Calculated properties

AlN<sub>4</sub>Sc<sub>3</sub> (R-3m, rhombohedral) was studied in PET-OMat-S (machine-learned potential), where its cell volume (hexagonal axes) equals 258.2 Å³, its number of formula units Z equals 3 and its volume per atom equals 10.76 Å³.
Hf<sub>2</sub>Se<sub>3</sub> (R-3, rhombohedral) was studied in r2SCAN, where its unit cell volume (hexagonal axes) equals 684.0 Å³, its number of formula units Z equals 6 and its volume per atom equals 22.80 Å³.
Co<sub>4</sub>Ga (I4/m, tetragonal) was studied in PBEsol, where its unit cell volume (Z = 2) equals 108.2 Å³ and its volume per atom equals 10.82 Å³.
Within LDA, ScZrTi2As2 (I4mm) is found to have a volume of the unit cell of 200.9 Å³ and a number of atoms in the cell of 12.